DFT results

r²SCAN run on tetragonal BaGd2PtO5 (#127), 300 K finished: third- to second-order force ratio F3/F2 in percent at classical thermal displacements = 16, Γ_4ph as a percentage of Γ_total for heat-carrying phonons = 9, tunnelling contribution as a percentage of thermal conductivity = 15
r2SCAN+U run on cubic Ba2LaFeO6 (#225), 300 K finished: third- to second-order force ratio F3/F2 in percent at classical thermal displacements = 15, Γ_4ph as a percentage of Γ_total for heat-carrying phonons = 19, tunnelling contribution as a percentage of thermal conductivity = 9
r2SCAN+U run on spinel ZnMn2O4, 600 K finished: third- to second-order force ratio F3/F2 in percent at classical thermal displacements = 23, Γ_4ph as a percentage of Γ_total for heat-carrying phonons = 10, tunnelling contribution as a percentage of thermal conductivity = 8
r²SCAN run on monoclinic MnIn2Cr2S6 (#12), 300 K finished: third- to second-order force ratio F3/F2 in percent at classical thermal displacements = 22, Γ_4ph as a percentage of Γ_total for heat-carrying phonons = 7, tunnelling contribution as a percentage of thermal conductivity = 11
r²SCAN run on PrZr2F11 (Ibam), at 300 K finished: third- to second-order force ratio F3/F2 in percent at classical thermal displacements = 17, Γ_4ph as a percentage of Γ_total for heat-carrying phonons = 27, tunnelling contribution as a percentage of thermal conductivity = 47
r2SCAN+rVV10 run on rhombohedral CdIn4P4Se (#160), 300 K finished: third- to second-order force ratio F3/F2 in percent at classical thermal displacements = 18, Γ_4ph as a percentage of Γ_total for heat-carrying phonons = 23, tunnelling contribution as a percentage of thermal conductivity = 1
r²SCAN run on triclinic BaZnP2O7 (#2), 300 K finished: third- to second-order force ratio F3/F2 in percent at classical thermal displacements = 13, Γ_4ph as a percentage of Γ_total for heat-carrying phonons = 15, tunnelling contribution as a percentage of thermal conductivity = 16
r²SCAN run on monoclinic ordered Hg0.5Cd0.5O (#12), 300 K finished: third- to second-order force ratio F3/F2 in percent at classical thermal displacements = 19, Γ_4ph as a percentage of Γ_total for heat-carrying phonons = 8, tunnelling contribution as a percentage of thermal conductivity = 1
r²SCAN run on hexagonal Ba5Os3O15Cl (#185), 600 K finished: third- to second-order force ratio F3/F2 in percent at classical thermal displacements = 23, Γ_4ph as a percentage of Γ_total for heat-carrying phonons = 22, tunnelling contribution as a percentage of thermal conductivity = 55
r²SCAN run on trigonal ordered AgIn0.5Ga0.5O2 (#164), 600 K finished: third- to second-order force ratio F3/F2 in percent at classical thermal displacements = 26, Γ_4ph as a percentage of Γ_total for heat-carrying phonons = 20, tunnelling contribution as a percentage of thermal conductivity = 7
r2SCAN+rVV10 run on Ho2MgSe4 spinel, 600 K finished: third- to second-order force ratio F3/F2 in percent at classical thermal displacements = 28, Γ_4ph as a percentage of Γ_total for heat-carrying phonons = 19, tunnelling contribution as a percentage of thermal conductivity = 9
r2SCAN+rVV10 run on tetragonal ZnInGaTe4 (#82), 600 K finished: third- to second-order force ratio F3/F2 in percent at classical thermal displacements = 28, Γ_4ph as a percentage of Γ_total for heat-carrying phonons = 15, tunnelling contribution as a percentage of thermal conductivity = 4